At the r2SCAN meta-GGA level, CrMn2Ni [P4/mmm] shows a net magnetization of 1.35 μB/atom.
At the r2SCAN meta-GGA level, orthorhombic perovskite SrZrO<sub>3</sub> [Pnma] ((001) biaxial strain, ε<sub>∥</sub> = +2%, ε<sub>⊥</sub> = 0) shows a lowest zone-centre optic mode frequency (negative when imaginary) of 86.37 cm⁻¹, an orientationally averaged electronic relative permittivity ε<sub>r</sub>,∞ of 4.246 and an orientationally averaged refractive index in the long-wavelength limit of 2.061.
According to r2SCAN meta-GGA, Na2ReN3 [Cmc21] has an electron effective mass along [001] of 1.4 m0, an electron m* (∥ b) of 2.6 m0 and an electron mass parallel to the a-axis of 24 m0.
According to r2SCAN meta-GGA, BaGa<sub>2</sub>Sn<sub>2</sub> [I4/mmm] has a Ba 5d projected DOS at the Fermi level (states/eV per Ba atom) of 0.35, a Ga 4s projected DOS at the Fermi level (states/eV per Ga atom) of 0.095, a Ga 4p projected DOS at the Fermi level (states/eV per Ga atom) of 0.33, a Sn 5s projected DOS at the Fermi level (states/eV per Sn atom) of 0.049 and a Sn 5p projected DOS at the Fermi level (states/eV per Sn atom) of 0.18.
At the r2SCAN meta-GGA level, Ca<sub>2</sub>YMg<sub>2</sub> [Cmmm] shows a magnetisation μ<sub>0M</sub> of 0.025 T and a P(E<sub>F</sub>) of -7 %.
At the r2SCAN+rVV10 level, Cs<sub>2</sub>PbAs<sub>2</sub>S<sub>6</sub> [P-3m1] shows an As 4s-band center vs. E<sub>F</sub> (occupied states) of -10.67 eV, an As 4p orbital occupancy per atom of 2.8, a S 3p orbital occupancy per atom of 4.6 and a S 3p-band center vs. E<sub>F</sub> (occupied states) of -2.13 eV.
According to r2SCAN and r2SCAN+rVV10, Cs2Ag2ZrTe4 [C222] has a highest polar LO phonon frequency of 237 cm⁻¹.
According to r2SCAN meta-GGA, Ra<sub>2</sub>AgF<sub>8</sub> [Immm] has a formation energy relative to the convex hull of 34 meV per atom, a cohesive energy of 3.86 eV/atom, a mass per unit volume of 6.64 g/cc and a formation energy per atom including spin-orbit coupling of -2.691 eV/atom.